Computed values

compound; symmetry; theory; result
rhombohedral AgReF₆; R-3, No. 148; r2SCAN; "electron density of states mass 9.3 m_e; effective density of conduction states at 300 K 7.1e+20 per cm³; distance to the next conduction band of its spin 3.01 eV; distance to the conduction bottom of the other spin 0.86 eV; hole mass 3.6 m_e; hole density of states mass 2.6 m_e"
HfTiNi2Sn2; Pm; r2SCAN; "electron density of states mass 1.8 m_e; effective density of conduction states at 300 K 6e+19 per cm³; distance to the next conduction band 0.00 eV; hole mass 1.0 m_e; hole density of states mass 3.7 m_e; effective density of valence states at 300 K 1.8e+20 per cm³"
C3H2KN5O5; P21/c; r2SCAN+rVV10; "electron density of states mass 17 m_e; effective density of conduction states at 300 K 1.8e+21 per cm³; distance to the next conduction band 0.00 eV; hole mass 18 m_e; hole mass within layers 20 m_e; hole density of states mass 13 m_e"
trigonal W₂MoTe₂Se₄; P3m1, No. 156; r2SCAN+rVV10; "electron density of states mass 2.0 m_e; effective density of conduction states at 300 K 7.2e+19 per cm³; distance to the next conduction band 0.00 eV; hole mass 1.1 m_e; hole density of states mass 3.0 m_e; effective density of valence states at 300 K 1.3e+20 per cm³"